At the PBE level, CsPd2AuTe4 [Cmmm] shows a theoretical density of 5.52 g/cc, an energy relative to competing phases of 49 meV per atom and an E_coh of 3.04 eV atom⁻¹.

According to r²SCAN, MgIn2Br4 [Fd-3m] has a theoretical density of 3.74 g/cc, an energy relative to competing phases of 82 meV per atom and an E_coh of 2.78 eV atom⁻¹.

According to r²SCAN, Be10Al2C5N2 [P-3m1] has a theoretical density of 2.69 g/cc, an energy relative to competing phases of 68 meV per atom and an E_coh of 5.39 eV atom⁻¹.

According to r²SCAN, NaGaGe2O6 clinopyroxene has a theoretical density of 4.87 g/cc, an energy relative to competing phases of -6 meV per atom and an E_coh of 4.82 eV atom⁻¹.

According to PBEsol, CaAl2Ga2 [P-3m1] has a theoretical density of 3.541 g/cc, a mean distance to the closest neighbouring atom of 2.682 angstrom, a unit cell dimension a of 4.124 angstrom, a lattice parameter c of 7.435 angstrom and a mean bond length between the Ga site and its 4 nearest neighbours of 2.597 angstrom.

At the PBE level, La2Ni4Zn3 [R-3m] shows a theoretical density of 7.78 g/cc, an energy relative to competing phases of 75 meV per atom, an E_coh of 3.72 eV atom⁻¹ and an electronic DOS g(EF) of 0.66 per eV per atom.

According to r2SCAN+rVV10, GaHfTaO6 [P312] has a theoretical density of 8.80 g/cc, an energy relative to competing phases of 118 meV per atom and an E_coh of 6.91 eV atom⁻¹.

At the r²SCAN level, Y2Ti3WO12 [P2_1/c] shows a theoretical density of 5.63 g/cc, an energy relative to competing phases of -16 meV per atom and an E_coh of 6.91 eV atom⁻¹.

At the r²SCAN level, Sr6Y2Al4O15 [C2] shows a theoretical density of 4.50 g/cc, an energy relative to competing phases of -10 meV per atom and an E_coh of 6.16 eV atom⁻¹.

According to r²SCAN, GdGaF6 [Fm-3m] has a theoretical density of 4.10 g/cc, an energy relative to competing phases of 61 meV per atom and an E_coh of 5.11 eV atom⁻¹.

According to PBEsol, TiNbRu2 [Fm-3m] has a theoretical density of 9.60 g/cc and an electronic DOS g(EF) of 0.94 per eV per atom.

According to r²SCAN, HT-lithium cobaltate has a theoretical density of 5.12 g/cc, an energy relative to competing phases of -53 meV per atom and an E_coh of 4.75 eV atom⁻¹. In experiments on it, the density is 5.05 g/cm³ (layered rhombohedral).

At the r²SCAN level, TmPdGa2 [Cmcm] shows a theoretical density of 9.67 g/cc, an energy relative to competing phases of -37 meV per atom and an electronic DOS g(EF) of 0.37 per eV per atom.

According to r²SCAN, TiMoAs2 [P2_1/m] has a theoretical density of 7.27 g/cc, an energy relative to competing phases of 39 meV per atom, an E_coh of 4.66 eV atom⁻¹ and an electronic DOS g(EF) of 0.31 per eV per atom.

According to rev-vdW-DF2, BaPbO2 [Cc] has a theoretical density of 7.77 g/cc and an energy relative to competing phases of -20 meV per atom.

At the r²SCAN level, KCr2SbO6 [P6_322] shows a theoretical density of 3.95 g/cc, an energy relative to competing phases of 20 meV per atom and an E_coh of 4.83 eV atom⁻¹.

At the r2SCAN+rVV10 level, CsCl-type CuBe shows a theoretical density of 6.35 g/cc, an energy relative to competing phases of -1 meV per atom, an E_coh of 4.12 eV atom⁻¹ and an electronic DOS g(EF) of 0.23 per eV per atom.

At the r²SCAN level, ferrous orthosilicate [Imm2] shows a theoretical density of 4.94 g/cc, an E_coh of 5.65 eV atom⁻¹ and an electronic DOS g(EF) of 0.067 per eV per atom. Measurements on Fe2SiO4 (fayalite, orthorhombic, Pnma) find a density of 4.3 g/cm³.

According to PBEsol, WB2O6 [Cm] has a theoretical density of 3.68 g/cc.

According to r²SCAN, MnCoSb [Fm-3m] has a theoretical density of 7.87 g/cc, an energy relative to competing phases of -2 meV per atom, an E_coh of 3.69 eV atom⁻¹ and an electronic DOS g(EF) of 0.34 per eV per atom.

According to r²SCAN, NaGdIrH6 [F-43m] has a theoretical density of 6.95 g/cc, an E_coh of 3.46 eV atom⁻¹ and an electronic DOS g(EF) of 0.21 per eV per atom.

At the PBE level, Gd2Mg2PdAg3 [Pn-3m] shows a theoretical density of 7.66 g/cc, an energy relative to competing phases of 27 meV per atom, an E_coh of 3.11 eV atom⁻¹ and an electronic DOS g(EF) of 0.71 per eV per atom.

At the r2SCAN+rVV10 level, LiF·H2O [P2] shows a theoretical density of 1.91 g/cc, an energy relative to competing phases of 57 meV per atom and an E_coh of 3.87 eV atom⁻¹.

At the r2SCAN+rVV10 level, IrTeBr [R-3] (no spin) shows a theoretical density of 8.96 g/cc and an E_coh of 4.15 eV atom⁻¹.

According to r2SCAN+D4, H2BrClO5 [Cm] has a theoretical density of 2.52 g/cc.

According to r2SCAN+rVV10, Ce3Pt3Bi4 [I-43d] has a theoretical density of 12.37 g/cc.

At the r²SCAN level, barium zinc fluoride [Cmc2_1] shows a theoretical density of 5.21 g/cc, an energy relative to competing phases of 2 meV per atom and an E_coh of 4.58 eV atom⁻¹.

According to r2SCAN+rVV10, barium trisulfide [P-42_1m] has a theoretical density of 3.95 g/cc, an energy relative to competing phases of -53 meV per atom and an E_coh of 4.18 eV atom⁻¹. Experiment gives it a density of 3.94 g/cm³ (single crystal, X-ray density, X-ray diffraction).

At the PBE level, AgTaS3 [Cmcm] shows a theoretical density of 6.77 g/cc, an energy relative to competing phases of 31 meV per atom, an E_coh of 4.65 eV atom⁻¹ and an electronic DOS g(EF) of 0.025 per eV per atom. In the lab, AgTaS3 (phase not stated) shows a density of 6.82 g/cm³ (orthorhombic, layered).

At the r²SCAN level, LiMg4Au5Ge5 [I-4] shows a theoretical density of 8.26 g/cc, an energy relative to competing phases of 58 meV per atom, an E_coh of 3.34 eV atom⁻¹ and an electronic DOS g(EF) of 0.36 per eV per atom.

According to LAK, KLi2P [Pmmn] has a theoretical density of 1.64 g/cc and an energy relative to competing phases of -24 meV per atom.

According to r²SCAN, Ni2BeZn2 [I4/mmm] has a theoretical density of 7.82 g/cc, an energy relative to competing phases of 37 meV per atom, an E_coh of 3.49 eV atom⁻¹ and an electronic DOS g(EF) of 0.32 per eV per atom.